Simulation summary

SnHgSe2 in R3m, sheet, 2 layers by DFT-LDA (remark: doubtful) => valence band maximum below the vacuum level 4.62 eV
tungsten oxytribromide in #12 by r²SCAN+rVV10 => lattice parameter a 13.10 Å, b-axis length 3.770 Å, lattice parameter c 11.32 Å, ρ 5.873 g/cc, average nearest-neighbor distance 2.249 Å, β angle of the conventional unit cell 117.2 degrees [experimental value: WOBr3 (phase not stated): density 5.87 g/cm³]
Pt2FeZr5 in #55 by r2SCAN meta-GGA => Im ε_inter at ħω = 3 eV 17, Im ε_inter at ħω = 5 eV 10
Sn2Tl2S3 in #15 by r²SCAN+rVV10 => stiffness coefficient c44 14.9 GPa, stiffness coefficient c55 17.4 GPa, stiffness coefficient c66 7.4 GPa, stiffness coefficient c15 -0.9 GPa, stiffness coefficient c25 5.4 GPa, stiffness coefficient c35 -5.0 GPa
HfBi3K3Se8 in #166, 300 K by r²SCAN+rVV10 => κL along a 1.6 W/(m K), lattice contribution to the b-axis thermal conductivity 1.6 W/(m K), c-axis lattice thermal conductivity 0.91 W/(m K)
K2SbF6 in #136 by r2SCAN meta-GGA => Sb quadrupolar coupling constant CQ (absolute value) 35.8 MHz, highest-frequency Sb NQR line 10.2 MHz
VNi15Sb4 in P4/mmm by r2SCAN meta-GGA => nearest-neighbour Ni–Ni distance 2.46 Å, V–Ni nearest-neighbor distance 2.46 Å, Ni–Sb nearest-neighbor distance 2.59 Å
RhPd2Cu in P4/mmm by r2SCAN meta-GGA => heat of formation 0.00 eV atom⁻¹